Simulation summary

formula & space group & case & functional & γ [mJ/(mol K²)] \\
\hline
V3S2Se4 & No. 156 & - & PBEsol+DMFT & 42.552 \\
VCrSnC & No. 164 & - & PBEsol+DMFT & 16.596 \\
NbW6Al & P4/mmm & - & PBEsol+DMFT & 14.984 \\
PtNiGe2 & No. 11 & - & PBEsol+DMFT & 3.924 \\
Nb2Co3Zn2 & No. 166 & - & PBEsol+DMFT & 21.364 \\
Au5NiAs & No. 123 & - & PBEsol+DMFT & 16.317 \\
LaFeAl4 & Pmma & - & PBEsol+DMFT & 9.138 \\
Ru3Ge & No. 221 & - & PBEsol+DMFT & 30.400 \\
MoMnFeAl & No. 99 & - & PBEsol+DMFT & 5.672 \\
HfPd9Si2 & No. 123 & - & PBEsol+DMFT & 6.12 \\
Sc3TiIr4 & No. 123 & - & PBEsol+DMFT & 8.088 \\
Co2VSi2 & No. 139 & - & PBEsol+DMFT & 13.015 \\
VNbWC3 & I4mm & - & PBEsol+DMFT & 7.812 \\
Hf3FeRh2 & No. 123 & - & PBEsol+DMFT & 19.416 \\
FeSi2 & - & thin (110)-oriented layer, ≈8 Å thick, Fe → Co substitution at the outermost Fe sites & PBEsol+DMFT & 6.765 \\
PdAu2Zn & No. 119 & - & PBEsol+DMFT & 2.240 \\